AlMo$_2$TiC$_2$(0001) [#194], Al-terminated, with Mo beneath and, on the other side, Mo-terminated, with C beneath / r2SCAN / average surface formation energy 2.44 J m⁻² / mean direction-averaged surface stress (tensile positive) 2.9 N/m
FeSc$_6$Te$_2$(11$\bar{2}$0) [#189], terminated by 2 Sc, with FeTe$_2$ beneath and, on the other side, Sc-terminated, with 2 Sc beneath / r2SCAN / average surface formation energy 0.95 J m⁻² / mean direction-averaged surface stress (tensile positive) 0.8 N/m
Mn [P4132], (111) surface, ending in 3 Mn over Mn and, on the other side, ending in 3 Mn over 3 Mn and 3 Mn / r2SCAN / average surface formation energy 1.87 J m⁻² / mean direction-averaged surface stress (tensile positive) 0.6 N/m
AlV$_3$C$_2$(0001) [#194], Al-terminated, with V beneath and, on the other side, V-terminated, with C beneath / r2SCAN / average surface formation energy 2.42 J m⁻² / mean direction-averaged surface stress (tensile positive) 0.4 N/m
HfMnCuSe$_4$(1 1 0) [#74], Cu-terminated, with MnHfSe$_4$ beneath and, on the other side, MnHfSe$_4$-terminated, with Cu beneath / r2SCAN / average surface formation energy 0.49 J m⁻² / mean direction-averaged surface stress (tensile positive) 1.2 N/m
ZnMoN2 [P63mc], (0001) surface, ending in Zn over N and, on the other side, ending in N over Mo / r2SCAN / average surface formation energy 2.26 J m⁻² / mean direction-averaged surface stress (tensile positive) 1.1 N/m
CuNiF4 [P21/c], (100) surface, ending in F over Cu and, on the other side, ending in F over Ni / r2SCAN+U / average surface formation energy 0.74 J m⁻² / onset of empty surface states below the bulk CB edge 0.74 eV / mean direction-averaged surface stress (tensile positive) 2.3 N/m
CuGeAsTe(0001) [#160], As-terminated, with Ge beneath and, on the other side, Cu-terminated, with Te beneath / r2SCAN+rVV10 / average surface formation energy 0.59 J m⁻² / mean direction-averaged surface stress (tensile positive) -0.7 N/m
Mn$_4$Nb$_5$P$_4$(1 1 0) [#87], terminated by a half-occupied layer of P, with Nb beneath and, on the other side, terminated by a half-occupied layer of P, with NbMnP beneath / r2SCAN / average surface formation energy 2.21 J m⁻² / mean direction-averaged surface stress (tensile positive) 1.9 N/m
Ni3S4 [Fd-3m], (100) surface, ending in half a plane of Ni over Ni2S4 / r2SCAN / average surface formation energy 0.64 J m⁻² / mean direction-averaged surface stress (tensile positive) 0.9 N/m
rhombohedral tricalcium silicate(01$\bar{1}$2) [#160], O-terminated, with O and 2 O beneath and, on the other side, terminated by 3 O, with Ca beneath / r2SCAN / average surface formation energy 1.26 J m⁻² / mean direction-averaged surface stress (tensile positive) 0.5 N/m
Mn$_3$Sr$_2$Sb$_2$O$_2$(0 0 1) [#139], terminated by a half-occupied layer of Sr, with MnO$_2$ beneath and, on the other side, terminated by a half-occupied layer of Sr, with Sb beneath / r2SCAN / average surface formation energy 0.91 J m⁻² / mean direction-averaged surface stress (tensile positive) -0.1 N/m
MgZn2Te3 [Cc], (101) surface, ending in MgZn2Te3 over MgZn2Te3 / r2SCAN+rVV10 / average surface formation energy 0.44 J m⁻² / mean direction-averaged surface stress (tensile positive) 0.3 N/m
A-site-ordered perovskite ErCu3Fe4O12, (211) face, ErFeO2 (out of ErCuFe2O2) termination above O and O and, on the other side, O termination above CuFe (out of ErCuFe2O2) and O / r2SCAN+U / average surface formation energy 1.40 J m⁻² / energy of occupied surface states above the valence band maximum 0.25 eV / onset of empty surface states below the bulk CB edge 0.42 eV / mean direction-averaged surface stress (tensile positive) 0.7 N/m
MgCu2-type Al$_2$Ca(1 0 0), Ca-terminated, with 2 Al beneath and, on the other side, terminated by 2 Al, with Ca beneath / r2SCAN / average surface formation energy 1.09 J m⁻² / mean direction-averaged surface stress (tensile positive) 1.0 N/m
double perovskite CaBa$_2$TeO$_6$(1 0 0), O-terminated, with 2 Ba beneath and, on the other side, CaTeO$_4$-terminated, with O beneath / r2SCAN / average surface formation energy 1.17 J m⁻² / energy of occupied surface states above the valence band maximum 1.13 eV / onset of empty surface states below the bulk CB edge 1.70 eV / mean direction-averaged surface stress (tensile positive) 1.4 N/m
In$_4$Pt$_4$Ba$_3$(0 0 1) [#71], Ba-terminated, with 2 In beneath and, on the other side, BaPt$_2$-terminated, with Ba beneath / r2SCAN / average surface formation energy 0.77 J m⁻² / mean direction-averaged surface stress (tensile positive) 0.2 N/m
ZnPt$_5$As(1 0 1) [#123], Pt-terminated, with Pt and ZnAs beneath and, on the other side, Pt-terminated, with Pt and Pt beneath / r2SCAN / average surface formation energy 1.72 J m⁻² / mean direction-averaged surface stress (tensile positive) 1.2 N/m
AlPdTi(10$\bar{1}$0) [#194], PdAl-terminated, with 2 Ti beneath / r2SCAN / average surface formation energy 2.07 J m⁻² / mean direction-averaged surface stress (tensile positive) 3.2 N/m
Cu$_2$GdO$_4$(1 1 1) [#15], Cu-terminated, with O beneath and, on the other side, O-terminated, with O and GdO beneath / r2SCAN / average surface formation energy 1.28 J m⁻² / energy of occupied surface states above the valence band maximum 0.28 eV / mean direction-averaged surface stress (tensile positive) 1.1 N/m
Ir$_3$ScB$_2$(10$\bar{1}$0) [#191], B-terminated, with 2 Ir beneath and, on the other side, ScIr-terminated, with B beneath / r2SCAN / average surface formation energy 2.30 J m⁻² / mean direction-averaged surface stress (tensile positive) 1.7 N/m
Ti$_8$GaN$_4$(1 1 0) [#87], Ga-terminated, with Ti beneath and, on the other side, Ti-terminated, with N, Ti and Ti beneath / r2SCAN / average surface formation energy 2.21 J m⁻² / mean direction-averaged surface stress (tensile positive) 1.7 N/m